Q: What does PBEsol+DMFT at 600 K with a fixed double counting, paramagnetic give for Nb3Fe3C in Fd-3m (double counting: fixed, bands: pbesol, kelvin: 600)?
A: The paramagnet's gap by DMFT is 0.0 eV, the mass enhancement by DMFT is 1.80, the electronic heat capacity coefficient γ by DMFT, per formula unit is 29.1 mJ/(mol K²), the paramagnet's largest lasting local moment along one axis by DMFT is 0.90 μB and the largest instantaneous local moment along one axis by DMFT is 2.05 μB.

Task: estimate the PBEsol+DMFT at 600 K, paramagnetic result for antiperovskite Cr₃GaN (double counting: following, bands: pbesol, kelvin: 600).
Answer: paramagnet's gap by DMFT 0.0 eV, mass enhancement by DMFT 1.62, electronic heat capacity coefficient γ by DMFT, per formula unit 19.5 mJ/(mol K²), paramagnet's largest lasting local moment along one axis by DMFT 0.60 μB and largest instantaneous local moment along one axis by DMFT 2.083 μB

Q: What does r2SCAN+DMFT at 600 K with a fixed double counting, paramagnetic give for Co₂Pd₂Zn₃ in I4/mmm (double counting: fixed, bands: r2scan, kelvin: 600)?
A: The paramagnet's gap by DMFT is 0.0 eV, the paramagnet's largest lasting local moment along one axis by DMFT is 0.71 μB and the largest instantaneous local moment along one axis by DMFT is 1.49 μB.

Q: What does r2SCAN+DMFT at 600 K, paramagnetic give for rhombohedral LaCuO₃ (double counting: following, kelvin: 600)?
A: The paramagnet's gap by DMFT is 0.0 eV.

Task: estimate the PBEsol+DMFT at 600 K with a fixed double counting, paramagnetic result for Co₂PdTa₄Se₁₂ in C2/m.
Answer: paramagnet's gap by DMFT 0.0 eV, mass enhancement by DMFT 1.06, electronic heat capacity coefficient γ by DMFT, per formula unit 2.6 mJ/(mol K²), instantaneous local moment by DMFT 1.38 μB and lasting local moment by DMFT 0.04 μB

Task: estimate the r2SCAN+DMFT at 600 K with a fixed double counting, paramagnetic result for HfNbMn₃Ge in P6₃mc (double counting: fixed, bands: r2scan, kelvin: 600).
Answer: paramagnet's gap by DMFT 0.0 eV, paramagnet's largest lasting local moment along one axis by DMFT 1.21 μB and largest instantaneous local moment along one axis by DMFT 2.33 μB

Task: estimate the r2SCAN+DMFT at 600 K with a fixed double counting, paramagnetic result for Li₈LuScTi₄Te₁₃ in P3m1 (double counting: fixed, bands: r2scan, kelvin: 600).
Answer: paramagnet's gap by DMFT 0.0 eV, paramagnet's largest lasting local moment along one axis by DMFT 0.73 μB and largest instantaneous local moment along one axis by DMFT 1.65 μB

Task: estimate the r2SCAN+DMFT at 600 K with a fixed double counting, paramagnetic result for Ca3Ru4Ge4 in I-43m.
Answer: paramagnet's gap by DMFT 0.0 eV, mass enhancement by DMFT 1.09, electronic heat capacity coefficient γ by DMFT, per formula unit 7.4 mJ/(mol K²), largest instantaneous local moment along one axis by DMFT 1.43 μB and paramagnet's largest lasting local moment along one axis by DMFT 0.07 μB